DFT (r2SCAN) predicts that Na3Np2TcN6 (space group C2/m) has a ΔE to next VB (same spin) of 0.32 eV.
DFT (r2SCAN) gives triclinic HgRh(SO4)2 (space group #2) a ΔE to next VB (same spin) of 0.52 eV.
r²SCAN+U gives ZnCo3F8 (space group C222) a ΔE to next VB (same spin) of 0.03 eV and an energy separation between the spin-up and spin-down valence-band maxima of 0.13 eV.
DFT (r2SCAN) predicts that trigonal CsAgRhF6 (space group #149) has a ΔE to next VB (same spin) of 0.01 eV.
DFT (r2SCAN) gives orthorhombic YCmZr2O7 (space group #74) a ΔE to next VB (same spin) of 0.37 eV.
DFT (r2SCAN) predicts that monoclinic Na3CeSm2S6 (space group #12) has a ΔE to next VB (same spin) of 1.97 eV and an energy separation between the spin-up and spin-down valence-band maxima of 1.96 eV.
DFT (r2SCAN) gives cubic LiBa2PtO6 (space group #225) a ΔE to next VB (same spin) of 0.08 eV.
DFT (r2SCAN) gives Na4RhPu3S8 (space group R-3m) a ΔE to next VB (same spin) of 0.00 eV and an energy separation between the spin-up and spin-down valence-band maxima of 0.96 eV.
r²SCAN+U gives trigonal CsKMoF6 (space group #163) a ΔE to next VB (same spin) of 0.00 eV and an energy separation between the spin-up and spin-down valence-band maxima of 2.98 eV.
r²SCAN+rVV10 predicts that monoclinic BaMnSe2 (space group #14) has a ΔE to next VB (same spin) of 0.00 eV.
r²SCAN+U gives kieserite-type MnSeO4·H2O a ΔE to next VB (same spin) of 0.00 eV.
DFT (r2SCAN) predicts that orthorhombic Sc3IrO7 (space group #20) has a ΔE to next VB (same spin) of 0.00 eV.
DFT (r2SCAN) gives orthorhombic Ba2RuO3 (space group #71) a ΔE to next VB (same spin) of 0.66 eV.
DFT (r2SCAN) predicts that trigonal PbRu2O6 (space group #162) has a ΔE to next VB (same spin) of 0.38 eV.
r²SCAN+U predicts that monoclinic Co(VO)2(PO4)2 (space group #14) has a ΔE to next VB (same spin) of 0.00 eV.
r²SCAN+U+rVV10 predicts that monoclinic MnTeCl6 (space group #12) has a ΔE to next VB (same spin) of 0.00 eV.
r²SCAN+U predicts that LTT La2NiO4 has a ΔE to next VB (same spin) of 0.00 eV.
r²SCAN+rVV10 gives tetragonal Cs2NbCl6 (space group #139) a ΔE to next VB (same spin) of 2.39 eV.
r²SCAN+U gives NiMn2V3(PO4)6 (space group R3) a ΔE to next VB (same spin) of 0.15 eV and an energy separation between the spin-up and spin-down valence-band maxima of 0.21 eV.
r²SCAN+U gives monoclinic MnO(PO4) (space group #15) a ΔE to next VB (same spin) of 0.03 eV.
r²SCAN+U gives monoclinic Li3NiIn2O6 (space group #12) a ΔE to next VB (same spin) of 0.72 eV.
r²SCAN+U predicts that monoclinic YFeGe2O7 (space group #12) has a ΔE to next VB (same spin) of 0.00 eV.
DFT (r2SCAN) predicts that monoclinic AgCrTiS4 (space group #10) has a ΔE to next VB (same spin) of 0.10 eV.
DFT (r2SCAN) gives triclinic KCoNpN3 (space group #2) a ΔE to next VB (same spin) of 0.32 eV.
DFT (r2SCAN) predicts that monoclinic Ra2NpO2(PO4)2 (space group #12) has a ΔE to next VB (same spin) of 0.65 eV and an energy separation between the spin-up and spin-down valence-band maxima of 0.66 eV.
r²SCAN+U predicts that Rb2LiCoO4 (space group Fddd) has a ΔE to next VB (same spin) of 0.00 eV.
DFT (r2SCAN) predicts that A-site-ordered perovskite strontium copper titanate has a ΔE to next VB (same spin) of 0.00 eV.
r²SCAN+U gives BaZnTiF7 (space group P21/c) a ΔE to next VB (same spin) of 0.00 eV.
r²SCAN+rVV10 predicts that monoclinic Cs2Ac2PaSe6 (space group #12) has a ΔE to next VB (same spin) of 1.75 eV and an energy separation between the spin-up and spin-down valence-band maxima of 1.79 eV.
r²SCAN+U gives cubic CoSc2O4 (space group #227) a ΔE to next VB (same spin) of 0.00 eV.
r²SCAN+rVV10 predicts that monoclinic Rb2PbUSe4 (space group #10) has a ΔE to next VB (same spin) of 0.29 eV.
DFT (r2SCAN) predicts that monoclinic K3NaRu2O8 (space group #15) has a ΔE to next VB (same spin) of 0.00 eV.